First-principles data

Formula, Symmetry, System, Functional, Quadrupole splitting (Au) [mm/s]
NdCu4Au intermetallic, "F-43m, #216", Mössbauer hyperfine parameters of 197Au, r²SCAN, 0.00